DFT-r2SCAN run on LaCo2Sb2 in I4/mmm finished: absolute value of the nuclear quadrupole coupling constant of cobalt = 43.9 MHz, highest ν_NQR(Co) = 9.39 MHz, Sb-site V_zz = 20.8 ×10²¹ V/m², Sb quadrupolar asymmetry parameter η_Q = 0.00, absolute value of the nuclear quadrupole coupling constant of antimony = 273 MHz, highest ν_NQR(Sb) = 81.8 MHz
r²SCAN+rVV10 run on La2Ni2I in P-6m2 finished: absolute value of the nuclear quadrupole coupling constant of iodine = 187 MHz, highest ν_NQR(I) = 56.1 MHz
DFT-r2SCAN run on LaCu4Zn8 in I4/mmm finished: absolute value of the nuclear quadrupole coupling constant of copper = 10.2 MHz, highest ν_NQR(Cu) = 5.36 MHz
r²SCAN+rVV10 run on Al(SH)S in Cmc2_1 finished: absolute value of the nuclear quadrupole coupling constant of hydrogen = 0.146 MHz, highest ν_NQR(H) = 0.111 MHz
r²SCAN+rVV10 run on K3LiPa3Se8 in R-3m finished: absolute value of the nuclear quadrupole coupling constant of lithium = 0.025 MHz, highest ν_NQR(Li) = 0.012 MHz
DFT-r2SCAN run on Pd5Ga2Al in Pbam finished: absolute value of the nuclear quadrupole coupling constant of aluminum = 6.71 MHz, highest ν_NQR(Al) = 1.81 MHz
r²SCAN+rVV10 run on Cs2SrSnBr6 in P4/mmm finished: absolute value of the nuclear quadrupole coupling constant of strontium = 14.0 MHz, highest ν_NQR(Sr) = 2.34 MHz, Sn-site V_zz = 1.68 ×10²¹ V/m², Sn quadrupolar asymmetry parameter η_Q = 0.00
r²SCAN+rVV10 run on Rb2K3InBr6 in C2/m finished: absolute value of the nuclear quadrupole coupling constant of indium = 10.7 MHz, highest ν_NQR(In) = 1.78 MHz